We ran HSE on orthorhombic Ba2Pd3Ga (#25) and found that its θ_D from elastic constants is 171.4 K.